{"formula": "La2Ga3Al", "sg": "Fmmm", "xc": "r2SCAN meta-GGA", "5d-projected local density of states at the Fermi level per eV per lanthanum atom": 0.91, "4f-projected local density of states at the Fermi level per eV per lanthanum atom": 0.060, "4s-projected local density of states at the Fermi level per eV per gallium atom": 0.009, "4p-projected local density of states at the Fermi level per eV per gallium atom": 0.21, "3p-projected local density of states at the Fermi level per eV per aluminum atom": 0.24}
{"formula": "FrPtH", "sg": "Cmcm", "xc": "PET-MAD-S 1.6 (machine-learned potential)", "remark": "without LO-TO splitting", "highest optical phonon frequency at Γ [cm⁻¹]": 1647}
{"formula": "rhombohedral Li7 O6 Sb1", "sg": "R3, No. 146", "xc": "r2SCAN meta-GGA", "bulk/shear modulus ratio": 1.59, "longitudinal wave velocity [km s⁻¹]": 7.25, "transverse acoustic velocity [km s⁻¹]": 4.24, "average sound speed v_avg [km s⁻¹]": 4.70, "Debye temperature [K]": 669, "minimum lattice thermal conductivity κ_min [W/(m K)]": 2.0}
{"formula": "hexagonal ordered Si₀.₅Ge₀.₅", "sg": "P6̄m2, No. 187", "xc": "WC", "average volume per atom [Å³ per atom]": 22}
{"formula": "orthorhombic ordered K₀.₅Li₀.₅CuBr₂", "sg": "I222, No. 23", "case": "-0.5% uniaxial strain along [010]", "xc": "DFT (PBEsol)", "lowest q = 0 optical phonon frequency ν_opt (minus sign if imaginary) [cm⁻¹]": 29.20}
{"formula": "tetragonal NaFeAs (sodium iron arsenide)", "sg": "P4/nmm, No. 129", "case": "at 300 K", "xc": "r2SCAN meta-GGA", "median mean free path of heat carriers [nm]": 21, "median group velocity of heat-carrying phonons [km s⁻¹]": 2.2, "κ-weighted median phonon relaxation time [ps]": 9.1}
{"formula": "BaYCuCoO5", "sg": "P4mm", "xc": "r2SCAN+U", "rms displacement of Co along c at 298 K [angstrom]": 0.071, "root mean square atomic displacement (Co, ⊥ c, 298 K) [angstrom]": 0.063, "rms displacement of O along c at 298 K [angstrom]": 0.097, "root mean square atomic displacement (O, ⊥ c, 298 K) [angstrom]": 0.079}
{"formula": "orthorhombic sodium copper hydride Na₂CuH₃", "sg": "Cmce, No. 64", "case": "V(H), site 8f at 0 0.16 0.95", "xc": "HSE06 hybrid DFT", "remark": "further charges may be stable", "ε(+1/0) − Ev [eV]": 1.74, "Ec − ε(+1/0) [eV]": 1.91, "ε(0/-1) − Ev [eV]": 2.55, "Ec − ε(0/-1) [eV]": 1.09}
{"formula": "orthorhombic Mo-Rh-Pd compound Mo₃Rh₃Pd₂", "sg": "Immm, No. 71", "xc": "r2SCAN meta-GGA", "average net Bader charge per Mo atom [e]": 0.79, "average net Bader charge per Rh atom [e]": -0.54, "average net Bader charge per Pd atom [e]": -0.36}
{"formula": "tetragonal Sr-Rh-Ni-Sn compound Sr₂Rh₄NiSn₃", "sg": "P4̄m2, No. 115", "xc": "PBEsol+DMFT", "maximum long-time d-shell magnetic moment in the paramagnetic phase [μB]": 0.458, "max. d-shell μ_inst [μB]": 1.133, "quasiparticle mass enhancement 1/Z": 1.595}
{"formula": "tetragonal scandium copper germanide Sc₂CuGe₂", "sg": "P4/mbm, No. 127", "xc": "r2SCAN meta-GGA", "Drude plasma frequency [eV]": 3.72, "Fermi velocity vF (rms) [×10⁵ m/s]": 4.47, "figure of merit ρ0λ [×10⁻¹⁶ Ω m²]": 16.6, "lowest plasma frequency ωp [eV]": 3.70, "largest principal value of ωp [eV]": 3.73, "product of resistivity and electron mean free path along the most favourable axis [×10⁻¹⁶ Ω m²]": 14.9}
{"formula": "orthorhombic magnesium zinc oxide Mg₂Zn₅O₇", "sg": "Imm2, No. 44", "case": "Imm2 order with 48% unlike pairs", "xc": "vdW-DF", "average volume per atom [Å³ per atom]": 13}
{"formula": "hexagonal Mg-Ti-Au compound MgTiAu₂", "sg": "P6₃/mmc, No. 194", "xc": "HSE06 hybrid DFT", "calculated Eg [eV]": 0.0}
{"formula": "trigonal Re3 S6 Se2 Sn1", "sg": "P3m1, No. 156", "xc": "r2SCAN+D3(BJ)-ATM+SOC", "mean density of states in a window of roughly ±0.4 eV centred on EF [states/eV per atom]": 0.477}
{"formula": "orthorhombic V-Co-Al compound VCoAl", "sg": "Cmcm, No. 63", "xc": "r2SCAN meta-GGA", "ΔEf [eV per atom]": -0.4}
{"formula": "Na2MnSnCl6", "sg": "R3", "case": "on the lattice of Na2MnSnBr6", "xc": "DFT (PBEsol)", "lowest q = 0 optical phonon frequency ν_opt (minus sign if imaginary) [cm⁻¹]": 37.75}
{"formula": "Ag2ZnGeSe4", "sg": "I-4", "case": "Tm substituting for Ag, 2c (0, 0.5, 0.25)", "xc": "r2SCAN with HSE06 band edges", "remark": "further charges may be stable", "no-phonon line energy for hole trapping by the defect in charge state 0 [eV]": 1.02, "E_rel (h⁺ capture at q = 0) [eV]": 0.38, "⟨ħω⟩ (h⁺ capture, initial q = 0) [meV]": 17, "HR factor S, lower limit (h⁺ capture, charge state 0)": 22.4, "ΔEb (classical, nonradiative hole capture, q = 0) [eV]": 0.27, "emission peak energy for radiative hole capture in charge state 0 [eV]": 0.64}
{"formula": "monoclinic HfSe₃ (hafnium triselenide)", "sg": "P2₁/m, No. 11", "xc": "r2SCAN with spin–orbit coupling", "remark": "The undoped crystal's own electrons and holes change the coefficient by 10 μV/K or more up to 10¹⁹ per cm³ at 600 K and up to 10²⁰ at 900 K, and the second set's often at heavier doping and lower temperature too. Those values, of which some even have their sign reversed, hang on the gap, and on giving electrons and holes the same relaxation time. r2SCAN usually makes a gap too narrow. HSE06 gives these bands a gap of 0.79 eV", "undoped electrical conductivity over relaxation time at room temperature [×10¹⁸ per Ω m s]": 0.0014, "undoped electrical conductivity over relaxation time at 600 K [×10¹⁸ per Ω m s]": 0.24, "undoped electrical conductivity over relaxation time at 900 K [×10¹⁸ per Ω m s]": 1.7}
{"formula": "tetragonal chromium nickel platinum nitride Cr₂NiPtN", "sg": "P4/mmm, No. 123", "xc": "rev-vdW-DF2", "remark": "doubtful: it includes the strain energy of another functional's geometry", "ΔE_mix vs. Pm3̄m Ni₃PtN and Pm3̄m Cr₃PtN [meV/atom]": 41.86}
{"formula": "orthorhombic CaSnO₃ (calcium stannate)", "sg": "Pnma, No. 62", "case": "Snᵢ, in the growth that favours it most", "xc": "r2SCAN with HSE06 band edges", "remark": "further charges may be stable", "formation energy (EF = Eg/2) [eV]": 3.71}
{"formula": "tetragonal pentamolybdenum trisilicide", "sg": "I4/mcm, No. 140", "xc": "r2SCAN meta-GGA", "rms displacement of Mo along c at 298 K [angstrom]": 0.056, "root mean square atomic displacement (Mo, ⊥ c, 298 K) [angstrom]": 0.055, "rms displacement of Si along c at 298 K [angstrom]": 0.072, "root mean square atomic displacement (Si, ⊥ c, 298 K) [angstrom]": 0.059}
{"formula": "hexagonal Zr-Pd-Cu-Al compound Zr₃PdCu₂Al₃", "sg": "P6̄2m, No. 189", "xc": "r2SCAN meta-GGA", "L* (CIELAB colour)": 77, "CIELAB a* (+ red, − green)": 1, "b*": 0.00, "C* (CIELAB color)": 1}
{"formula": "tetragonal ordered AlP₀.₅Sb₀.₅", "sg": "P4̄m2, No. 115", "case": "+2% biaxial strain in the (110) plane, other dimensions held", "xc": "HSE06 hybrid DFT", "calculated Eg [eV]": 1.2}
{"formula": "orthorhombic V-Rh compound V₃Rh", "sg": "Cmcm, No. 63", "xc": "r2SCAN meta-GGA", "absorption cross section per unit volume of a small sphere in water from 400 to 700 nm [μm²/μm³]": 9.9, "absorption cross section per unit volume of a small sphere in water from 700 to 1350 nm [μm²/μm³]": 2.5}
{"formula": "cubic Li-Gd-Ru compound LiGd₂Ru", "sg": "Fm3̄m, No. 225", "xc": "r2SCAN meta-GGA", "intensity reflection coefficient at 450 nm [%]": 43, "intensity reflection coefficient at 550 nm [%]": 48, "intensity reflection coefficient at 633 nm [%]": 50, "intensity reflection coefficient at 650 nm [%]": 51}
{"formula": "triclinic C₁₁H₁₁CdN₃O₈", "sg": "P1̄, No. 2", "xc": "r2SCAN+rVV10", "number of 4d electrons per cadmium atom in filled states": 10, "centre of gravity of the occupied Cd 4d states with respect to the top of the valence band [eV]": -6.37, "number of 2p electrons per carbon atom in filled states": 2.6, "centre of gravity of the occupied C 2p states with respect to the top of the valence band [eV]": -5.16, "number of 2p electrons per oxygen atom in filled states": 4.7, "centre of gravity of the occupied O 2p states with respect to the top of the valence band [eV]": -3.62}
{"formula": "TlF3", "sg": "Pnma", "case": "(010) surface, ending in F over TlF, from the bulk band edges", "xc": "r2SCAN meta-GGA", "surface ionization potential (IP) [eV]": 10.1}
{"formula": "SnS₂/ZrSSe heterobilayer", "xc": "HSE06 with r2SCAN's spin-orbit shift", "calculated bandgap of ZrSSe [eV]": 1.376, "calculated bandgap of SnS₂ [eV]": 2.457}
{"formula": "rhombohedral europium nickel vanadium oxide EuNi₂V₂O₈", "sg": "R3̄, No. 148", "xc": "r2SCAN+U", "number of 3d electrons per vanadium atom in filled states": 2.9, "centre of gravity of the occupied V 3d states with respect to the top of the valence band [eV]": -6.29, "number of 2p electrons per oxygen atom in filled states": 4.9, "centre of gravity of the occupied O 2p states with respect to the top of the valence band [eV]": -5.57}
{"formula": "orthorhombic chromium molybdenum carbide CrMoC", "sg": "Ima2, No. 46", "xc": "r2SCAN meta-GGA", "mean density of states in a window of roughly ±0.4 eV centred on EF [states/eV per atom]": 0.746, "ΔE_mix vs. I4/mcm Cr₂C and I4/mcm Mo₂C [meV/atom]": 66.46}
{"formula": "monoclinic C₅H₆CdCl₃N₃O₂", "sg": "C2/c, No. 15", "xc": "r2SCAN+rVV10 shifted to the HSE06 gap", "refractive index (589 nm, 34° from c)": 1.61, "index of refraction for b-polarized light (589 nm)": 1.97, "RI at 589 nm (vibration direction 28° from a)": 2.07}
{"formula": "rhombohedral B2 Fe1 In1 O6", "sg": "R3̄, No. 148", "xc": "r2SCAN+U and HSE06", "electronic part of the relative permittivity (εel)": 3.78, "lattice contribution to the permittivity ε_latt": 7.11, "refractive index n": 1.94, "Δn": 0.109, "sub-bandgap reflectance": 0.103, "electronic polarizability αe [Å³ per formula unit]": 11.2}